Simulation summary

Formula; Symmetry; Theory; Formation enthalpy [eV/atom]
TlNb3VCl11 (thallium niobium vanadium chloride); Pnma; r2SCAN+U; -1.54
Rb3Ag2MgBr9 (rubidium silver magnesium bromide); P-3m1; r2SCAN+rVV10; -1.27